With r2SCAN meta-GGA, we obtain for Hf₃Fe₈Zn (space group No. 160) an elastic modulus c11 of 254 GPa, an elastic modulus c12 of 90.7 GPa, an elastic modulus c13 of 79.1 GPa, an elastic modulus c33 of 269 GPa, an elastic modulus c44 of 60.4 GPa and an elastic modulus c14 of -21.6 GPa. Calculations on Ba5Y8Ni4O21 (space group I4/m) with r2SCAN+U yield an elastic modulus c16 of 5.8 GPa. With r2SCAN meta-GGA, we obtain for Nb6VIn (space group Pm-3) an elastic modulus c11 of 278 GPa, an elastic modulus c12 of 110 GPa and an elastic modulus c44 of 57.4 GPa. With r2SCAN meta-GGA, we obtain for KGd₂CuMo₄O₁₆ (space group No. 15) an elastic modulus c46 of -0.4 GPa. With r2SCAN meta-GGA, we obtain for RuPd4 (space group I4/m) an elastic modulus c16 of -31.7 GPa. With r2SCAN+U and HSE06, we obtain for CoMn2SiO4 (space group Cm) an elastic modulus c44 of 23.3 GPa, an elastic modulus c55 of 48.0 GPa, an elastic modulus c66 of 43.4 GPa, an elastic modulus c15 of -5.5 GPa, an elastic modulus c25 of -2.9 GPa and an elastic modulus c35 of 5.6 GPa. With r2SCAN meta-GGA, we obtain for Y₃PdZn₃Ge₂ (space group No. 189) an elastic modulus c11 of 138 GPa, an elastic modulus c12 of 39.5 GPa, an elastic modulus c13 of 82.7 GPa, an elastic modulus c33 of 145 GPa and an elastic modulus c44 of 76.1 GPa. With r2SCAN meta-GGA, we obtain for M'-type lutetium tantalate an elastic modulus c46 of -9.3 GPa. Calculations on C5H16NO5P (space group P-1) with r2SCAN+rVV10 yield an elastic modulus c24 of 2.1 GPa, an elastic modulus c25 of 0.2 GPa, an elastic modulus c26 of -5.8 GPa, an elastic modulus c34 of 2.5 GPa, an elastic modulus c35 of 0.8 GPa and an elastic modulus c36 of -1.6 GPa. Calculations on BaVO₂(AsO₄) (space group No. 14) with r2SCAN meta-GGA yield an elastic modulus c11 of 65.8 GPa, an elastic modulus c12 of 42.2 GPa, an elastic modulus c13 of 51.0 GPa, an elastic modulus c22 of 147 GPa, an elastic modulus c23 of 49.2 GPa and an elastic modulus c33 of 124 GPa. With r2SCAN meta-GGA, we obtain for anti-ThCr2Si2-type Er₂BiO₂ an elastic modulus c11 of 156 GPa, an elastic modulus c12 of 77.5 GPa, an elastic modulus c13 of 37.0 GPa, an elastic modulus c33 of 126 GPa, an elastic modulus c44 of 23.4 GPa and an elastic modulus c66 of 66.9 GPa. Calculations on La₂FePdO₆ (space group No. 12) with r2SCAN+U yield an elastic modulus c44 of 44.3 GPa, an elastic modulus c55 of 75.3 GPa, an elastic modulus c66 of 43.0 GPa, an elastic modulus c15 of -29.5 GPa, an elastic modulus c25 of -24.5 GPa and an elastic modulus c35 of -15.8 GPa.